DFT results

When tetragonal As1 Mg2 (space group I4/mmm, #139) is calculated with r²SCAN, the wavelength of the dip in R(λ) is 450 nm and the R_min at the reflectivity dip is 42 %.

When Mn2FeRh (space group I-4m2) is calculated with r²SCAN, the wavelength of the dip in R(λ) is 490 nm and the R_min at the reflectivity dip is 54 %.

We ran r²SCAN on CaAcZn2 (space group Fm-3m) and found that its wavelength of the dip in R(λ) is 670 nm and its R_min at the reflectivity dip is 57 %.

We ran r²SCAN on orthorhombic Ga4 Ir1 Pd1 Sr2 (space group Amm2, #38) and found that its wavelength of the dip in R(λ) is 430 nm and its R_min at the reflectivity dip is 37 %.